Simulation summary

[r²SCAN+rVV10] KLiHg2I6 in R-3: EFG V_zz (K) = -0.029 ×10²¹ V/m², (V_xx − V_yy)/V_zz at the K site = 0.00, magnitude of the K quadrupole coupling constant = 0.042 MHz, highest zero-field quadrupole resonance frequency of the K nuclei = 0.021 MHz, EFG V_zz (Li) = 0.00 ×10²¹ V/m², EFG V_zz (I) = 56.1 ×10²¹ V/m²
[r²SCAN+U] InVO(PO4) in P-1: average second-order on-site IFC of In atoms = 150 N/m, average second-order on-site IFC of V atoms = 330 N/m, average second-order on-site IFC of P atoms = 977 N/m, average second-order on-site IFC of O atoms = 314 N/m
[DFT-r2SCAN] Ca2AgZnF8 in P-1: elastic tensor component C24 = -16.4 GPa, elastic tensor component C25 = 1.6 GPa, elastic tensor component C26 = -8.0 GPa, elastic tensor component C34 = -12.2 GPa, elastic tensor component C35 = -1.8 GPa, elastic tensor component C36 = -4.2 GPa
[DFT-r2SCAN] β-AlF3, at 600 K: lattice thermal conductivity κ_L of an individual 100 nm crystallite along the a axis = 4.9 W m⁻¹ K⁻¹, phonon thermal conductivity in the b direction inside one 100 nm grain = 4.5 W m⁻¹ K⁻¹, c-axis lattice thermal conductivity of a single 100 nm grain = 6.5 W m⁻¹ K⁻¹
[DFT-r2SCAN] Sr3MgIn2 in P4/mmm: Fermi-level density of states = 0.63 per eV per atom
[DFT-r2SCAN] V2Pd3 in I4/mmm, (001) facet, terminated by Pd over V: workfunction = 4.33 eV
[DFT-HSE06] BiPS4 in Ibca, N_{S}, site 16f at 0.07 0.0 0.66: charge-state transition level (3+/1-) referenced to the VBM = 0.84 eV, charge-state transition level (3+/1-) under the CBM = 1.44 eV
[DFT-r2SCAN] La2TaPt4Ge3 in P-4m2: unscreened Drude plasma frequency ħω_p = 3.11 eV, smallest principal value of unscreened ħω_p = 2.35 eV, position of the lowest plasmon resonance = 14.93 eV, solar-weighted absorptance of an optically thick sample = 51 %, T_vis of a 10 nm film = 28 %, spectral width of the hyperbolic regime = 0.00 eV